Within r2SCAN and HSE06, NbGdO₄ [I4₁/a, #88] is found to have a highest polar longitudinal frequency of 840 cm-1.